[DFT-r2SCAN] Zn2Ti3O8 [P63mc]: volume of the conventional unit cell (26 atoms) = 283.1 Å³, volume per atom = 10.89 Å³
[r2SCAN+U] NaNi(SO4)F [C2/c]: volume of the conventional unit cell = 362.6 Å³, number of atoms in the cell = 32
[r2SCAN+SOC] CsCaLaBr6 [P312, trigonal]: volume of the conventional unit cell (9 atoms) = 397.2 Å³
[DFT-PBEsol] Fe5Co4Mn [P4/mmm]: volume of the conventional unit cell = 109.0 Å³, number of formula units Z = 1, volume per atom = 10.90 Å³
[DFT-r2SCAN] InBr [Cmcm, orthorhombic]: volume of the conventional unit cell = 260.4 Å³, number of formula units Z = 4, volume per atom = 32.55 Å³
[DFT-r2SCAN] Cu2TlAlOSe3 [P1]: volume of the conventional unit cell (8 atoms) = 163.1 Å³, volume per atom = 20.39 Å³
[r2SCAN+rVV10] SrSc2O2 [I4/mmm, tetragonal]: volume of the conventional unit cell (10 atoms) = 233.1 Å³, volume per atom = 23.31 Å³
[DFT-PBEsol] Ba2Au2Ag2Sn3Ge [C2, monoclinic]: volume of the conventional unit cell (20 atoms) = 498.2 Å³
[DFT-r2SCAN] CuAuO2 [I4122, tetragonal]: volume of the conventional unit cell (16 atoms) = 204.5 Å³
[DFT-r2SCAN] LiIrPt2 [Cmmm]: volume of the conventional unit cell (Z = 2) = 112.4 Å³
[r2SCAN+D3(BJ)] Be2TeSe [Cmmm, orthorhombic]: volume of the conventional unit cell = 326.3 Å³, number of atoms in the cell = 16, volume per atom = 20.39 Å³
[BLYP] cubic ScN: volume of the conventional unit cell (8 atoms) = 94.42 Å³
[DFT-PBEsol] NbNiCuAl [P-6m2, hexagonal]: volume of the conventional unit cell = 109.0 Å³, number of atoms in the cell = 8
[DFT-PBEsol] BaSnF6 [R-3]: volume of the conventional unit cell (hexagonal axes) = 522.2 Å³, number of atoms in the cell = 24, volume per atom = 21.76 Å³
[DFT-HSE06] Ba3Sr3BiSb2Cl3 [Cm, monoclinic]: volume of the conventional unit cell = 923.0 Å³, number of atoms in the cell = 24
[DFT-r2SCAN] LaY3Al4O12 [Im-3m]: volume of the conventional unit cell (Z = 2) = 408.0 Å³, volume per atom = 10.20 Å³
[DFT-r2SCAN] AgYAl [P63/mmc]: volume of the conventional unit cell (Z = 2) = 129.8 Å³, volume per atom = 21.63 Å³
[r2SCAN+rVV10] B2 MgTl [Pm-3m]: volume of the conventional unit cell (2 atoms) = 47.00 Å³, volume per atom = 23.50 Å³
[r2SCAN+rVV10+SOC] CsNa2InCl6 [R3]: volume of the conventional unit cell (hexagonal axes) = 831.0 Å³, number of formula units Z = 3, volume per atom = 27.70 Å³
[SevenNet-l3i5 (machine-learned potential)] rutile NbO2: volume of the conventional unit cell (Z = 2) = 73.40 Å³
[HISS] CsHfTe2 [R3m, rhombohedral]: volume of the conventional unit cell (hexagonal axes) = 405.9 Å³, number of formula units Z = 3
[vdW-DF-cx] RbAuC2 [P4/mmm, tetragonal]: volume of the conventional unit cell (4 atoms) = 102.7 Å³
[DFT-r2SCAN] Mg2Cd3S4Te [R3m, rhombohedral]: volume of the conventional unit cell (hexagonal axes) = 789.1 Å³, number of atoms in the cell = 30
[r2SCAN+rVV10] CuAl2AsSe2 [I-4m2, tetragonal]: volume of the conventional unit cell (12 atoms) = 261.7 Å³, volume per atom = 21.81 Å³
[BEEF-vdW] YPd [Cmcm, orthorhombic]: volume of the conventional unit cell = 183.0 Å³, number of atoms in the cell = 8
[DFT-PBEsol] GdAuGe [P63/mmc, hexagonal]: volume of the conventional unit cell = 126.2 Å³, number of formula units Z = 2
[PET-OMat-S (machine-learned potential)] NbRuCo4 [F-43m, cubic]: volume of the conventional unit cell = 298.6 Å³, number of atoms in the cell = 24
[r2SCAN+rVV10] Tl3GaTe4 [I-42m]: volume of the conventional unit cell = 511.2 Å³, number of formula units Z = 2
[DFT-r2SCAN] Ga2AlP3 [P63mc]: volume of the conventional unit cell = 244.0 Å³, number of atoms in the cell = 12, volume per atom = 20.33 Å³
[DFT-PBEsol] Lu2In2GaN5 [R-3m, rhombohedral]: volume of the conventional unit cell (hexagonal axes) = 364.4 Å³, number of atoms in the cell = 30
[DFT-PBEsol] RbAlSi [P63/mmc, hexagonal]: volume of the conventional unit cell (Z = 2) = 177.9 Å³
[DFT (LDA)] LaAlIn2O6 [R-3, rhombohedral]: volume of the conventional unit cell (hexagonal axes) = 402.6 Å³, number of formula units Z = 3